With r²SCAN shifted to the HSE06 gap, we obtain for FrSr2IO6 [R3] a n(E ⊥ c) at 589 nm of 1.80 and a real part of the refractive index for E ∥ c at 589 nm of 1.79.

With r²SCAN+rVV10, we obtain for Ba2PbTe3 [Immm] an electron effective mass for density of states calculations of 1.1 mₑ, an effective conduction band density of states (300 K) of 3e+19 per cm³, an energy separation between the two lowest conduction bands of 1.43 eV, a hole eff. mass of 0.85 mₑ, a DOS effective mass m*_DOS (holes) of 2.0 mₑ and an effective density of states at the valence band edge at 300 K of 7.1e+19 per cm³.

Calculations on perovskite CaFeO3 [Pnma] with PBEsol yield a bulk resistivity at room temperature of 33.0 μΩ-cm.

With r2SCAN, we obtain for a (10-11)-oriented surface of SrAl2H2 [P-3m1] (H termination above Al) a surface relaxation Δz of the outer H atoms (relative to the slab center, outward positive) of -0.17 Å.

With r2SCAN, we obtain for Mg2Pd4In3 [P-3m1] an average volume per atom of 17.4 A^3/atom.

Calculations on La2Pr2O4Se3 [Amm2] with r2SCAN (remark: 4f levels left out) yield a convex hull distance ΔE_hull of 0.0 meV per atom and a ρ of 6.22 g cm⁻³.

Calculations on La6TeO12 [R-3] with r2SCAN yield a calculated VBM–CBM gap of 3.57 eV.

With r²SCAN+rVV10, we obtain for a NaF (100) (Fm-3m)/Cu2HgSiTe4 (001) (I-42m) junction a work of separation W_sep of 0.27 J/m2, a shortest film–substrate distance of 2.27 Å and an interface dipole Δ of -1.12 eV.